Calculated properties

Q: What does r²SCAN + SOC give for electrons in AlLiB14 (Imma, No. 74)?
A: The absolute Seebeck coefficient S(T = 300 K) at doping level N = 1e+18 cm⁻³ is -456 μV K⁻¹, the absolute Seebeck coefficient S(T = 300 K) at doping level N = 1e+19 cm⁻³ is -261 μV K⁻¹, the absolute Seebeck coefficient S(T = 300 K) at doping level N = 1e+20 cm⁻³ is -97 μV K⁻¹ and the absolute Seebeck coefficient S(T = 300 K) at doping level N = 1e+21 cm⁻³ is -23 μV K⁻¹.

Q: What does r²SCAN + SOC give for holes in BaHCl (barium hydride chloride) (P4/nmm, No. 129)?
A: The absolute Seebeck coefficient S(T = 300 K) at doping level N = 1e+18 cm⁻³ is 664 μV K⁻¹, the absolute Seebeck coefficient S(T = 300 K) at doping level N = 1e+19 cm⁻³ is 466 μV K⁻¹, the absolute Seebeck coefficient S(T = 300 K) at doping level N = 1e+20 cm⁻³ is 271 μV K⁻¹ and the absolute Seebeck coefficient S(T = 300 K) at doping level N = 1e+21 cm⁻³ is 101 μV K⁻¹.